Computed values

DFT (r2SCAN) run on Co2AlSi2 [P-3m1], +1.5% biaxial strain in the (10-10) plane finished: lowest ω_opt(Γ) (< 0 if imaginary) = 208.7 cm-1
r²SCAN+rVV10 run on C20H20Cl2MnN4O2 [P-1] finished: volume per atom = 9.7 Å³/atom